r2SCAN + SOC predicts that Fe5Co2 (I4/mmm) has an orbital magnetic moment of cobalt with spins along c of 0.066 μB and a Co orbital moment for magnetization along the a axis of 0.067 μB.